Within r2SCAN meta-GGA, orthorhombic V$_{2}$ClF$_{5}$ (Imm2, #44) is found to have a unit cell volume (Z = 2) of 227.2 Å³. Within rigid-ion Morse (force field), antifluorite lithium oxide is found to have a volume of the conventional unit cell of 98.83 Å³ and a number of formula units Z of 4. tetragonal Ce-Rh-In compound CeRhIn$_{5}$ (P4/mmm, #123) was studied in AM05, where its unit cell volume (Z = 1) equals 159.2 Å³. Within DFT (PBE), orthorhombic Tm-Ni-In compound Tm$_{5}$Ni$_{6}$In$_{11}$ (Cmmm, #65) is found to have a volume of the conventional unit cell (44 atoms) of 898.0 Å³ and a volume per atom of 20.41 Å³. Within r2SCAN meta-GGA, tetragonal SrAl$_{2}$S$_{4}$ (strontium thioaluminate) (I422, #97) is found to have a unit cell volume (14 atoms) of 330.9 Å³. monoclinic Al-Ir-Cu compound AlIr$_{2}$Cu$_{21}$ (P2/m, #10) was studied in HSE12, where its conventional cell volume (Z = 1) equals 294.2 Å³. cubic magnesium chromium oxide (MgCrO$_{3}$) (Pm$\bar{3}$m, #221) was studied in DFT (PBEsol), where its cell volume (Z = 1) equals 49.55 Å³. Within r2SCAN meta-GGA, orthorhombic scandium palladium silicide (Sc$_{4}$Pd$_{7}$Si$_{2}$) (Pbam, #55) is found to have a volume of the conventional unit cell of 423.0 Å³, a number of formula units Z of 2 and a volume per atom of 16.27 Å³.